Calculated properties

| crystal | space group | system | functional | result |
|---|---|---|---|---|
| LaMgON | Pca21 | - | r2SCAN | modulus of rigidity 41.4 GPa; elastic modulus (E) 109 GPa; Poisson ratio 0.32; density ρ 5.10 g/cm³; B 94.3 GPa; universal anisotropy index A^U 0.83 |
| CaMg$_3$Te$_4$ | Pm$\bar{3}$m, #221 | - | r2SCAN | formation energy -1.2 eV per atom |
| Sb4S3Te3 | P2/m | sheet, 1 layer | rVV10 | cleavage energy E$_{cl}$ 0.4 J/m^2 |
| In$_6$Se$_7$ | P2$_1$/m, #11 | substitutional Sb impurity at the Se site (SbSe), site 2e at 0.24 0.25 0.23, in the growth that favours it most | r2SCAN+rVV10 with HSE06 band edges | formation energy (charge 0, Fermi level at VBM) 0.78 eV; formation energy (charge -1, Fermi level at VBM) 0.79 eV |
| Ga$_4$SnO$_8$ | C2/m, #12 | - | HSE06 | mean atomic volume 12 A^3/atom |
| ScNi3B2 | Imma | - | r2SCAN | 3d-projected electron count per Sc site in the occupied bands 1.9; band center ε_3d − E$_F$ of occupied Sc states -2.89 eV; 3d-projected electron count per Ni site in the occupied bands 8.7; band center ε_3d − E$_F$ of occupied Ni states -2.88 eV; 2p-projected electron count per B site in the occupied bands 2.8; band center ε_2p − E$_F$ of occupied B states -4.62 eV |
| Ta$_{13}$W$_3$ | Amm2, #38 | - | r2SCAN | optical reflectivity R at 450 nm 46 %; optical reflectivity R at 550 nm 45 %; optical reflectivity R at 633 nm 46 %; optical reflectivity R at 650 nm 47 % |
| moncheite (PtTe$_2$) | - | +0.5% uniaxial strain along [11-20] | PBEsol | lowest zone-center optical phonon frequency (negative if imaginary) 104.1 cm⁻¹ |